Within DFT (r2SCAN), MoNbV (space group Imma) is found to have an energy above hull (E_hull) of 38 meV per atom, a cohesive energy of 5.65 eV/atom, a Fermi-level density of states of 0.46 per eV per atom, a bare electronic specific heat coefficient γ of 3.27 mJ/(mol K²) and a density of 8.25 g/cm3.
Within DFT (r2SCAN), Ni3Sn4 with Cu on 3 of 9 Ni sites and Sb on 6 of 12 Sn sites (remark: it fails the test of stability) is found to have a ΔV/V on formation from the elements of -12.86 %, an enthalpy of formation from the elements of -0.1053 eV/atom and an energy relative to competing phases of 0.0710 eV/atom.